Computed values

Q: What does HSE06 give for cubic Cu₆AlGaPtO₈ (space group F4̄3m) (remark: doubtful)?
A: The calculated E_gap is 1.54 eV.

Task: estimate the WC result for tetragonal HfCrPd₆ (space group P4/mmm) (remark: doubtful: it includes the strain energy of another functional's geometry).
Answer: ΔEf -0.48 eV per atom

Task: estimate the HSE06 with r2SCAN's spin-orbit shift result for a vertical ScOBr/CdI₂ heterostructure of monolayers.
Answer: calculated band gap Eg of the bottom layer 3.12 eV and calculated band gap Eg of the top layer 4.83 eV

Q: What does r2SCAN+rVV10 give for monoclinic C₁₂H₁₂CdI₂N₂ (space group C2/c)?
A: The carbon 2p occupation number per atom is 2.8, the centroid of the occupied C 2p PDOS (E_VBM = 0) is -5.11 eV, the iodine 5p occupation number per atom is 5.6 and the centroid of the occupied I 5p PDOS (E_VBM = 0) is -0.74 eV.

Q: What does r2SCAN+rVV10 give for rhombohedral GdI (space group R3̄m)?
A: The plasma frequency ωp is 0.90 eV, the r.m.s. Fermi speed is 2.48 ×10⁵ m/s, the ρ0 × λ is 171 ×10⁻¹⁶ Ω m², the min. plasma freq. is 0.59 eV, the highest plasma frequency ωp in any direction is 1.02 eV and the figure of merit ρλ along the optimal transport axis is 150 ×10⁻¹⁶ Ω m².

Task: estimate the r2SCAN+rVV10 result for tetragonal CdZnTe₂ (100) [zincblende (110)] covered by orthorhombic Zr₃AlN (001).
Answer: shortest film–substrate distance 2.87 Å and interface dipole potential -0.498 eV

Task: estimate the r2SCAN result for tetragonal Nb₅Si₃ (space group I4/mcm) (at T = 600 K).
Answer: size of cubic forces relative to harmonic forces in per cent for classical thermal motion 17, % of heat-carrying phonon scattering from 4ph processes 7 and percentage of lattice thermal conductivity from wave-like tunnelling 5

Task: estimate the r2SCAN result for tetragonal MgHfRhIn (space group P4mm).
Answer: K0 87 GPa